Calculated properties

- RbBS3 (P21/c, No. 14), chlorine-for-sulfur substitution (Cl_S), site 4e at 0.06 0.7 0.87: r2SCAN with HSE06 band edges (remark: further charges may be stable) ZPL of the conduction-band-to-defect transition (initial charge state +1) 1.92 eV, classical barrier height Eb for radiationless electron capture at defect charge +1 0.07 eV
- Ta3N5 (Cmcm, No. 63), iron-for-tantalum substitution (Fe_Ta), site 8f at 0 0.13 0.56: r2SCAN with HSE06 band edges (remark: further charges may be stable) E_ZPL (hole capture, initial charge -2) 1.23 eV, reorganisation energy λ for hole capture by a centre of charge -2 0.57 eV, average phonon energy for hole capture in charge state -2 53 meV, lower-bound estimate of the Huang–Rhys parameter S for hole trapping in charge state -2 10.6, classical hole capture barrier (q = -2) 0.19 eV, PL peak position for radiative hole capture by the -2 charge state 0.66 eV
- MgGe2O5 (P-1, No. 2), oxygen self-interstitial (O_i): r2SCAN with HSE06 band edges E_ZPL (hole capture, initial charge -1) 2.76 eV, reorganisation energy λ for hole capture by a centre of charge -1 1.89 eV, PL peak position for radiative hole capture by the -1 charge state 0.87 eV, FWHM at 300 K of the luminescence from hole capture by a centre of charge -1 0.80 eV
- Mg3Te2Se (Cc), Li on Mg's site, site 4a at 0 0.07 0: r2SCAN+rVV10 with HSE06 band edges (remark: further charges may be stable) ZPL of the conduction-band-to-defect transition (initial charge state 0) 2.33 eV, Franck–Condon shift for electron capture at charge 0 0.62 eV, mean phonon energy ħω for electron capture at q = 0 23 meV, lower limit of the Huang-Rhys parameter for electron capture at q = 0 26.9, classical barrier height Eb for radiationless electron capture at defect charge 0 1.16 eV, PL band maximum ħω_max for radiative capture of a CBM electron in charge state 0 1.70 eV
- RbZnBe3F9 (P-6c2), interstitial H: r2SCAN with HSE06 band edges (remark: further charges may be stable) E_ZPL (hole capture, initial charge -1) 5.91 eV, reorganisation energy λ for hole capture by a centre of charge -1 3.31 eV, average phonon energy for hole capture in charge state -1 69 meV, lower-bound estimate of the Huang–Rhys parameter S for hole trapping in charge state -1 47.8, classical hole capture barrier (q = -1) 0.51 eV, PL peak position for radiative hole capture by the -1 charge state 2.60 eV
- chalcopyrite ZnGeAs2, arsenic self-interstitial (As_i): r2SCAN with HSE06 band edges ZPL of the conduction-band-to-defect transition (initial charge state +1) 0.53 eV, Franck–Condon shift for electron capture at charge +1 0.76 eV
- FeSi2 (Cmce), Ga on Si's site, site 16g at 0.13 0.23 0.45: r2SCAN with HSE06 band edges ZPL of the conduction-band-to-defect transition (initial charge state 0) 1.31 eV, Franck–Condon shift for electron capture at charge 0 0.22 eV, mean phonon energy ħω for electron capture at q = 0 47 meV, lower limit of the Huang-Rhys parameter for electron capture at q = 0 4.6, classical barrier height Eb for radiationless electron capture at defect charge 0 1.39 eV, PL band maximum ħω_max for radiative capture of a CBM electron in charge state 0 1.10 eV
- Rb4ThMo4O16 (C2/c), Rb vacancy, site 8f at 0.23 0.25 0.65: r2SCAN with HSE06 band edges ZPL of the conduction-band-to-defect transition (initial charge state 0) 3.74 eV, Franck–Condon shift for electron capture at charge 0 1.78 eV, mean phonon energy ħω for electron capture at q = 0 51 meV, classical barrier height Eb for radiationless electron capture at defect charge 0 0.54 eV, PL band maximum ħω_max for radiative capture of a CBM electron in charge state 0 1.96 eV, free-to-bound emission linewidth at 300 K (electron capture in charge state 0) 0.82 eV
- Li8PbO6 (R-3), N on O's site: r2SCAN with HSE06 band edges (remark: further charges may be stable) E_ZPL (hole capture, initial charge -1) 2.50 eV, reorganisation energy λ for hole capture by a centre of charge -1 1.05 eV, average phonon energy for hole capture in charge state -1 66 meV, lower-bound estimate of the Huang–Rhys parameter S for hole trapping in charge state -1 15.9, classical hole capture barrier (q = -1) 0.50 eV, PL peak position for radiative hole capture by the -1 charge state 1.45 eV
- SrCa4O5 (C2/m, No. 12), manganese-for-calcium substitution (Mn_Ca), site 4i at 0.4 0 0.6: r2SCAN with HSE06 band edges ZPL of the conduction-band-to-defect transition (initial charge state +1) 2.83 eV
- Ca2Al2O5 (Ima2, No. 46), chromium-for-aluminum substitution (Cr_Al), site 4a at 0 0 0.49: r2SCAN with HSE06 band edges (remark: further charges may be stable) ZPL of the conduction-band-to-defect transition (initial charge state +1) 3.81 eV, Franck–Condon shift for electron capture at charge +1 1.03 eV, mean phonon energy ħω for electron capture at q = +1 88 meV, lower limit of the Huang-Rhys parameter for electron capture at q = +1 11.8, PL band maximum ħω_max for radiative capture of a CBM electron in charge state +1 2.78 eV
- BaSr3F8 (Pm-3m), Ba vacancy: r2SCAN with HSE06 band edges (remark: further charges may be stable) ZPL of the conduction-band-to-defect transition (initial charge state -1) 5.39 eV, Franck–Condon shift for electron capture at charge -1 2.19 eV, mean phonon energy ħω for electron capture at q = -1 26 meV, lower limit of the Huang-Rhys parameter for electron capture at q = -1 83.9, classical barrier height Eb for radiationless electron capture at defect charge -1 1.17 eV, PL band maximum ħω_max for radiative capture of a CBM electron in charge state -1 3.20 eV